{"compound": "CuCo(TeO₃)₂", "space_group": "No. 14", "method": "a study of an altermagnet's splitting in HSE06 (with r²SCAN's k-mesh correction)", "remark": "from a coarse k-mesh", "mean altermagnetic splitting in HSE06 [eV]": 0.042}
{"compound": "LiFeF₄", "space_group": "No. 60", "method": "a test of r²SCAN+U's magnetic order (no splitting calculated)", "mean altermagnetic splitting in HSE06 [eV]": 0.000}
{"compound": "Ni₂CrO₅", "space_group": "No. 141", "method": "a study of an altermagnet's splitting in HSE06 (with r²SCAN+U's k-mesh correction)", "remark": "from a coarse k-mesh", "mean altermagnetic splitting in HSE06 [eV]": 0.068}
{"compound": "Mn2O(PO4)", "space_group": "C2/c", "method": "a test of r²SCAN+U+rVV10's magnetic order (no splitting calculated)", "mean altermagnetic splitting in HSE06 [eV]": 0.000}
{"compound": "Li₂MnO₂", "space_group": "No. 24", "method": "a study of an altermagnet's splitting in HSE06 (with r²SCAN's k-mesh correction)", "remark": "from a coarse k-mesh", "mean altermagnetic splitting in HSE06 [eV]": 0.100}
{"compound": "MnPtO₄", "space_group": "No. 43", "method": "a test of r²SCAN+U's magnetic order (no splitting calculated)", "mean altermagnetic splitting in HSE06 [eV]": 0.000}
{"compound": "Cu₂BeO₃", "space_group": "No. 36", "method": "a test of r²SCAN's magnetic order (no splitting calculated)", "mean altermagnetic splitting in HSE06 [eV]": 0.000}
{"compound": "CsCrBr₃ (cesium chromium tribromide)", "space_group": "No. 15", "method": "a test of r²SCAN+U+rVV10's magnetic order (no splitting calculated)", "mean altermagnetic splitting in HSE06 [eV]": 0.000}
{"compound": "K₄AlCr₂F₁₂", "space_group": "No. 131", "method": "a test of r²SCAN+U's magnetic order (no splitting calculated)", "mean altermagnetic splitting in HSE06 [eV]": 0.000}
{"compound": "Fe(OH)F", "space_group": "No. 62", "method": "a test of r²SCAN's magnetic order (no splitting calculated)", "mean altermagnetic splitting in HSE06 [eV]": 0.000}
{"compound": "CoTeO4", "space_group": "P21/c", "method": "a test of r²SCAN+U's magnetic order (no splitting calculated)", "mean altermagnetic splitting in HSE06 [eV]": 0.000}
{"compound": "BaNiO₂", "space_group": "No. 63", "method": "a test of r²SCAN's magnetic order (no splitting calculated)", "mean altermagnetic splitting in HSE06 [eV]": 0.000}